{"formula": "Pna21 MgSiN2(010)/Fd-3m Gd2Ti2O7(100)", "xc": "r2SCAN+rVV10", "separation work [J/m²]": 1.87, "closest atomic contact across the interface [Å]": 1.66, "interfacial dipole shift [eV]": 1.06}
{"formula": "P42/mnm MoO2(100) on P63/mmc Ru(10-11)", "xc": "r2SCAN+rVV10", "separation work [J/m²]": 2.59, "closest atomic contact across the interface [Å]": 2.05, "Φ(MoO2) − Φ(Ru) [eV]": 1.23}
{"formula": "C2/c Bi2Ti4O11(201)/Fm-3m GeTe(110)", "xc": "r2SCAN+rVV10", "separation work [J/m²]": 0.48, "closest atomic contact across the interface [Å]": 1.85, "interfacial dipole shift [eV]": -0.03}
{"formula": "P21 HfZrO4(001) [ferroelectric hafnia (100)] on Pnma Ca2Sn(001)", "xc": "r2SCAN+rVV10", "separation work [J/m²]": 1.38, "closest atomic contact across the interface [Å]": 2.13, "interfacial dipole shift [eV]": 1.03}
{"formula": "Pm-3m Ca3SnO(110)/Fm-3m Rb2O(110)", "xc": "r2SCAN+rVV10", "separation work [J/m²]": 1.11, "closest atomic contact across the interface [Å]": 2.20, "interfacial dipole shift [eV]": 1.89}
{"formula": "P63/mmc AuSn(10-11)/Cmcm CaAg(010)", "xc": "r2SCAN+rVV10", "separation work [J/m²]": 2.00, "closest atomic contact across the interface [Å]": 2.69}
{"formula": "Cmc21 BaZnF4(010)/R-3m CuAlO2(01-12)", "xc": "r2SCAN+rVV10", "separation work [J/m²]": 0.98, "closest atomic contact across the interface [Å]": 1.89, "interfacial dipole shift [eV]": -1.43}
{"formula": "Fm-3m ThGe(100)/Pm-3m CuAu3(100), fit 2", "xc": "r2SCAN+rVV10", "separation work [J/m²]": 2.47, "closest atomic contact across the interface [Å]": 2.39, "Φ(ThGe) − Φ(CuAu3) [eV]": -1.13}
{"formula": "P212121 KAs(001)/Fm-3m SrS(100)", "xc": "r2SCAN+rVV10", "separation work [J/m²]": 0.302, "closest atomic contact across the interface [Å]": 2.99, "interfacial dipole shift [eV]": -0.534}
{"formula": "F-43m GaP(110)/P21/m HfSe3(001)", "xc": "r2SCAN+rVV10", "separation work [J/m²]": 0.336, "closest atomic contact across the interface [Å]": 3.20, "interfacial dipole shift [eV]": 0.612}
{"formula": "P6/mmm VB2(10-11) on I-42d CuGaS2(101)", "xc": "r2SCAN+rVV10", "remark": "this method failed a lab check: work of separation", "separation work [J/m²]": 1.22}
{"formula": "Amm2 KNbO3(010)/P-4m2 CdZnTe2(100) [zincblende (110)]", "xc": "r2SCAN+rVV10", "separation work [J/m²]": 0.44, "closest atomic contact across the interface [Å]": 1.94, "interfacial dipole shift [eV]": -1.63}
{"formula": "Al(001) on TaB(101) (CrB structure)", "xc": "r2SCAN+rVV10", "ideal work of separation (W_sep) [J/m²]": 3.24, "Wad (capped at 2γ_metal) [J/m²]": 2.39, "Young contact angle θY [deg]": 0, "interface distance d_int [Å]": 1.56}
{"formula": "Pm-3m CsCl(110) on Imma MgB7(010)", "xc": "r2SCAN+rVV10", "separation work [J/m²]": 0.638, "closest atomic contact across the interface [Å]": 2.37, "interfacial dipole shift [eV]": -1.00}
{"formula": "CuPd(110)–LaAlO3(10−10) (rhombohedral perovskite structure) interface", "xc": "r2SCAN+rVV10", "remark": "this method failed a lab check: a work of adhesion's change between two substrates", "ideal work of separation (W_sep) [J/m²]": 1.20, "Wad (capped at 2γ_metal) [J/m²]": 1.20, "Young contact angle θY [deg]": 113}
{"formula": "P212121 Ag2SiO3(001)/Fd-3m Si(110)", "xc": "r2SCAN+rVV10", "separation work [J/m²]": 2.79, "closest atomic contact across the interface [Å]": 1.66, "interfacial dipole shift [eV]": -0.936}
{"formula": "P21/c La2Si2O7(001)/R-3 CrCl3(0001)", "xc": "r2SCAN+rVV10", "separation work [J/m²]": 0.246, "closest atomic contact across the interface [Å]": 3.03, "interfacial dipole shift [eV]": 0.231}
{"formula": "P63/mmc Ho(0001)/F-43m ZrCoBi(110)", "xc": "r2SCAN+rVV10", "remark": "this method failed a lab check: work of separation", "separation work [J/m²]": 2.71}
{"formula": "I4/mmm Li2CN2(101) on Pnna BiTaO4(010)", "xc": "r2SCAN+rVV10", "separation work [J/m²]": 0.69, "closest atomic contact across the interface [Å]": 1.91, "interfacial dipole shift [eV]": 0.71}
{"formula": "Fm-3m Cs2PbCl6(100) on P-31m CaSb2O6(10-12)", "xc": "r2SCAN+rVV10", "separation work [J/m²]": 0.299, "closest atomic contact across the interface [Å]": 2.55, "interfacial dipole shift [eV]": -1.21}
{"formula": "P-3m1 Cs2PtC2(11-20)/C2/c Y2SiO5(11-1)", "xc": "r2SCAN+rVV10", "separation work [J/m²]": 1.09, "closest atomic contact across the interface [Å]": 2.58, "interfacial dipole shift [eV]": -0.696}
{"formula": "Pm-3n W(100)/Pm-3n Mo3Ge(100)", "xc": "r2SCAN+rVV10", "separation work [J/m²]": 7.01, "closest atomic contact across the interface [Å]": 2.54, "Φ(W) − Φ(Mo3Ge) [eV]": 1.15}
{"formula": "Im-3m Mo(110)/I222 Ag2BaSnSe4(100)", "xc": "r2SCAN+rVV10", "remark": "this method failed a lab check: work of separation", "separation work [J/m²]": 2.19}
{"formula": "F-43m AlP(100)/Pnma LaInO3(100)", "xc": "r2SCAN+rVV10", "separation work [J/m²]": 1.57, "closest atomic contact across the interface [Å]": 1.75, "interfacial dipole shift [eV]": 1.55}